1. InWO4 in P2_1/c, no. 14: r²SCAN+U vibrational entropy (50 K) 7.8 J/(mol K), vibrational entropy (100 K) 30.0 J/(mol K), vibrational entropy (200 K) 78.0 J/(mol K), vibrational entropy (298 K) 120.0 J/(mol K), vibrational entropy (600 K) 210.0 J/(mol K), vibrational entropy (1000 K) 282.6 J/(mol K)
2. RuIrZn in I4mm, no. 107: r²SCAN energy above hull 88 meV/atom, cohesive energy 5.05 eV/atom, states at Fermi level 0.68 per eV per atom, unenhanced Sommerfeld coefficient 4.77 mJ/(mol K²), density 14.29 g/cm³, formation energy with spin-orbit coupling -0.090 eV/atom
3. La4Co2Sn in Cc, no. 9: r²SCAN energy above hull 147 meV/atom, cohesive energy 4.28 eV/atom, states at Fermi level 0.54 per eV per atom, unenhanced Sommerfeld coefficient 8.89 mJ/(mol K²), density 6.92 g/cm³, formation energy with spin-orbit coupling -0.223 eV/atom
4. TiCr2 in Fd-3m, -1.2% uniaxial strain along [111]: PBEsol+DMFT electronic heat capacity coefficient γ 4.455 mJ/(mol K²)
5. ScCuB in Cmcm, no. 63: r²SCAN energy above hull 68 meV/atom, cohesive energy 5.21 eV/atom, states at Fermi level 0.31 per eV per atom, unenhanced Sommerfeld coefficient 2.22 mJ/(mol K²), density 5.29 g/cm³
6. Co2Ag2Cu in C2/m, no. 12: PBEsol+DMFT electronic heat capacity coefficient γ 97.25 mJ/(mol K²)
7. OsNi4 in Immm: PBEsol+DMFT electronic heat capacity coefficient γ 18.795 mJ/(mol K²)
8. SrAuO2 in P4/mmm, no. 123: PBEsol entropy at 298.15 K 133.00 J/(mol K)
9. Zr5Ga3O in P63/mcm: r²SCAN energy above hull 0.0 meV/atom, cohesive energy 5.60 eV/atom, states at Fermi level 0.54 per eV per atom, unenhanced Sommerfeld coefficient 11.43 mJ/(mol K²), density 7.08 g/cm³
10. Dy4RhIn in F-43m, no. 216: r²SCAN energy above hull 0.0 meV/atom, states at Fermi level 0.51 per eV per atom, unenhanced Sommerfeld coefficient 7.20 mJ/(mol K²), density 9.21 g/cm³
11. Y3Au3Ga8 in C2/m, no. 12: r²SCAN energy above hull 33 meV/atom, cohesive energy 3.85 eV/atom, states at Fermi level 0.37 per eV per atom, unenhanced Sommerfeld coefficient 12.2 mJ/(mol K²), density 8.85 g/cm³, formation energy with spin-orbit coupling -0.629 eV/atom
12. TaRhIr2 in P4/mmm, no. 123: r²SCAN lowest optical phonon at the zone centre (negative if imaginary) 123.8 cm⁻¹, mean linear thermal expansion coefficient at 300 K 6.348 10⁻⁶/K, mean Grüneisen parameter at 300 K 2.320, heat capacity at constant pressure at 300 K 97.40 J/(mol K), entropy at 298.15 K 135.56 J/(mol K)